Computed values

According to HSE06, a Ga₃AlN₄(111̄) slab [Cm, no. 8] (outermost layer Ga₂N₂, subsurface GaAlN₂, from the bulk band edges) has a VBM depth below vacuum of 6.43 eV.

According to r2SCAN+SOC, holes in BaAl2Sb2O7 [R32] has a Seebeck coefficient S at T = 900 K and doping concentration 1e+18 cm⁻³ of 792 uV/K, a Seebeck coefficient S at T = 900 K and doping concentration 1e+19 cm⁻³ of 594 uV/K, a Seebeck coefficient S at T = 900 K and doping concentration 1e+20 cm⁻³ of 396 uV/K and a Seebeck coefficient S at T = 900 K and doping concentration 1e+21 cm⁻³ of 209 uV/K.

At the r2SCAN+rVV10 level, NaLi4I5 [I4/mmm] shows an E above hull of 11 meV atom⁻¹, a crystal binding energy relative to isolated atoms of 2.86 eV/atom, a theoretical density of 4.08 g/cm³ and a DFT+SOC formation energy of -1.361 eV/atom.

At the r2SCAN level, CoSnGe [F4̄3m, no. 216] shows an unscreened intraband plasma energy of 5.23 eV, a lowest plasmon energy ħω_pl of 16.97 eV, an αs (opaque sample) of 45 %, a visible light transmission (VLT) through a 10 nm film of 20 % and an average imaginary part of the interband relative permittivity (800–2500 nm) of 20.

At the r2SCAN+rVV10 level, I-42m Zr3GeO8(101) on P63/mmc BaNiO3(10-10) shows a work of separation per unit area of 1.47 J/m2, a shortest distance across the interface of 2.22 Å and an interfacial dipole of 2.51 eV.

According to r2SCAN+U, double perovskite lanthanum nickel manganite [P2₁/c, no. 14] has an unsigned quadrupole coupling constant (QCC) of Ni of 0.242 MHz, a highest pure quadrupole resonance frequency of nickel of 0.136 MHz, a Vzz at the Mn nucleus of -0.185 ×10²¹ V/m², a Mn-site field-gradient asymmetry parameter of 0.57, an unsigned quadrupole coupling constant (QCC) of Mn of 1.48 MHz and a highest pure quadrupole resonance frequency of manganese of 0.420 MHz.

At the r2SCAN level, V2FeRh5 [Pbam] shows a formation enthalpy of -0.36 eV/atom.

According to HSE06, Cs2KCo3Se6 [C2/m] (-2.4% biaxial strain in the (100) plane) (remark: without LO-TO splitting) has a highest Γ-point phonon frequency of 295 cm⁻¹.

According to r2SCAN, Ag₂AlBO₄ [I4̄, no. 82] has a √⟨u_c²⟩ of O at 298 K of 0.095 Å and an rms thermal displacement of O atoms normal to the c axis at 298 K of 0.086 Å.

At the HSE06+SOC level, p-type carriers in germanium monoxide (GeO) [Pmn2₁, no. 31] shows a Seebeck coefficient S at T = 600 K and doping concentration 1e+18 cm⁻³ of 557 uV/K, a Seebeck coefficient S at T = 600 K and doping concentration 1e+19 cm⁻³ of 361 uV/K, a Seebeck coefficient S at T = 600 K and doping concentration 1e+20 cm⁻³ of 176 uV/K and a Seebeck coefficient S at T = 600 K and doping concentration 1e+21 cm⁻³ of 55 uV/K.

According to r2SCAN+rVV10, C24H23NO5S [P1] has a Bader partial charge averaged over C sites of 0.20 e, a Bader partial charge averaged over H sites of 0.10 e, a Bader partial charge averaged over O sites of -1.22 e, a Bader partial charge averaged over N sites of -1.31 e and a Bader partial charge averaged over S sites of 0.28 e.

According to r2SCAN, CmZrO₄ [R3̄m, no. 166] has a total magnetic moment of 0.00 μB per formula unit.

At the r2SCAN+rVV10 level, Rb₃KAg₂Sb₂ [Pm, no. 6] shows a dE_g/dP of 6.9 meV/GPa, a calculated slope of Eg versus the natural logarithm of volume of -0.13 eV, a calculated volume deformation potential of the minimum direct band gap of 0.52 eV and a hydrostatic bulk modulus of 19.3 GPa.

According to r2SCAN, c-BN(110) with a TiIr overlayer has an energy per unit interface area of 2.87 J/m2.

According to r2SCAN, NiIrPt₆ [I4/mmm, no. 139] has an intensity reflection coefficient at 450 nm of 71 %, an intensity reflection coefficient at 550 nm of 75 %, an intensity reflection coefficient at 633 nm of 75 % and an intensity reflection coefficient at 650 nm of 76 %.

At the r2SCAN level, Ba₃Sc₂O₅F₂ [I4/mmm, no. 139] (absolute temperature 300 K) shows a median mean free path (MFP) of heat-conducting phonons of 13 nm, a median vg (heat carriers) of 2.6 km s⁻¹ and a median relaxation time of heat-carrying phonons of 6.2 ps.